{"formula": "tetradymite-type Sb₂Te₂S", "xc": "r²SCAN+rVV10", "MFP below which phonons contribute 50% of κ_lat at 300 K (r²SCAN, BTE) [nm]": 15.5, "four-phonon (4ph) share of scattering among the phonons responsible for heat transport at 300 K from the Peierls–Boltzmann equation in r2SCAN [%]": 14.1}
{"formula": "CaMo2O7", "sg": "P21", "xc": "r²SCAN", "αe": 10.4, "hole Fröhlich coupling constant": 21.2, "average LO phonon energy [meV]": 49}